Simulation summary

We ran DFT-PBE on chalcopyrite copper iron sulfide and found that its cell volume is 287.7 Å³ and its number of formula units Z is 4.

We ran DFT-PBEsol on orthorhombic BaSn [#63] and found that its unit-cell volume is 307.1 Å³ and its number of formula units Z is 4.

When CdRh2In [Fm-3m] is calculated with DFT (LDA), the unit cell volume (16 atoms) is 249.7 Å³.

When hexagonal ZrNi2Cu3 [#191] is calculated with HSE03, the cell volume is 79.96 Å³ and the number of formula units Z is 1.

When monoclinic Ir2As2TeSe [#4] is calculated with DFT-r2SCAN, the unit cell volume (12 atoms) is 226.8 Å³ and the volume per atom is 18.90 Å³.

When ScInZr2C4 [Cmmm] is calculated with optB88-vdW, the unit cell volume (16 atoms) is 212.2 Å³.

When NbWMoS6 [P3m1] is calculated with GFN1-xTB (tight binding) (remark: doubtful: it relaxed to a cell whose proportions differ from the given one's by over 8%), the volume of the unit cell is 151.2 Å³ and the number of formula units Z is 1.

When orthorhombic Cu3InSe6 [#65] is calculated with MACE-MPA-0 (machine-learned potential), the volume of the conventional unit cell is 437.2 Å³ and the number of formula units Z is 2.

When trigonal Li2Sr2LaN3 [#156] is calculated with rev-vdW-DF2, the unit cell volume is 153.8 Å³ and the number of formula units Z is 1.

When Li4AgAu3O4 [C2/m] is calculated with SevenNet-l3i5 (machine-learned potential), the volume of the unit cell is 315.3 Å³, the number of formula units Z is 2 and the volume per atom is 13.14 Å³.

We ran DFT-PBE on rock-salt YSe [Fm-3m] and found that its unit cell volume (8 atoms) is 191.8 Å³.

When CuAg5As2S8 [C2] is calculated with DFT-r2SCAN, the conventional cell volume (32 atoms) is 696.0 Å³ and the volume per atom is 21.75 Å³.

When CaAg5 [F-43m] is calculated with DFT-r2SCAN, the conventional cell volume is 477.7 Å³ and the number of formula units Z is 4.

We ran DFT-PBEsol on triclinic Nb2NiS4 [#2] and found that its unit cell volume (Z = 1) is 110.5 Å³.

We ran DFT-r2SCAN on monoclinic K2Ni3F8 [#12] and found that its unit-cell volume is 383.2 Å³ and its number of formula units Z is 2.

When orthorhombic K2FeO3 [#63] is calculated with r2SCAN+U, the cell volume V (24 atoms) is 366.0 Å³.

When TaRu7 [Fm-3m] is calculated with GFN1-xTB (tight binding), the unit-cell volume is 450.4 Å³ and the number of atoms in the cell is 32.

We ran DFT-r2SCAN on orthorhombic In3GaAs4 [#25] and found that its conventional cell volume is 215.7 Å³ and its number of atoms in the cell is 8.

When tetragonal Nb4TcTe4 [#87] is calculated with DFT-r2SCAN, the volume of the unit cell (18 atoms) is 415.1 Å³.

We ran DFT (LDA) on GeSb2Te4 [R3m] and found that its volume of the unit cell (hexagonal axes, 21 atoms) is 631.1 Å³.

When trigonal Mn2Rh3Sb [#164] is calculated with DFT-r2SCAN, the unit cell volume is 91.11 Å³ and the number of formula units Z is 1.

When Ti3CoPd2Ge3 [Amm2] is calculated with MACE-MPA-0 (machine-learned potential), the cell volume V is 271.5 Å³, the number of atoms in the cell is 18 and the volume per atom is 15.09 Å³.

When CoPd2Pt [Cm] is calculated with DFT-PBE, the unit cell volume (Z = 2) is 115.8 Å³ and the volume per atom is 14.47 Å³.

We ran r2SCAN+D3(BJ)-ATM on hexagonal zinc metatitanate and found that its unit cell volume (hexagonal axes) is 306.9 Å³ and its number of atoms in the cell is 30.